- triclinic C₁₂H₁₀CuIN₄ (P1̄, #2): r²SCAN+rVV10 energy above the convex hull 216 meV atom⁻¹, cohesive energy 5.02 eV per atom, theoretical density 2.13 g cm⁻³, ΔEf with SOC 0.001 eV per atom
- tetragonal ZrGeO₄ (I4₁/a, #88), (100) biaxial strain, ε∥ = +1.6%, ε⊥ = 0: PET-OMAD-S (machine-learned potential) E(ε) − E(0) 7.711 meV atom⁻¹, average in-plane normal stress (+ tensile, − compressive) 7.139 GPa
- triclinic C₉H₁₀CeNO₁₂ (100) (P1̄, #2), terminated by H over O (out of HO), H (out of HO) and 2 O, from the bulk band edges: r²SCAN+rVV10 surface ionization potential 4.20 eV
- tetragonal Ca₂Cu₃GaAl₄ (P4̄m2, #115): r2SCAN bulk modulus B 76 GPa
- hexagonal BaI₂, hole-type charge carriers: r²SCAN + SOC maximum S²σ/τ at room temperature 10 ×10¹⁰ W/(m K² s), maximum S²σ/τ at 600 K 18 ×10¹⁰ W/(m K² s), maximum S²σ/τ at 900 K 21 ×10¹⁰ W/(m K² s)
- tetragonal Y₄ZnS₃ (I4/mmm, #139): r2SCAN plasma energy ħω_p along a 2.4 eV, ħω_p,c 2.7 eV
- rhombohedral Nb₂Fe₃Co (R3̄m, #166), Pd(Co), 1/4 substitution: HSE06 (remark: doubtful: it includes the strain energy of another functional's geometry) energy of substitution 0.06 eV
- CuScW2O8 (P2/c): r2SCAN mean atomic volume 11.3 Å³ per atom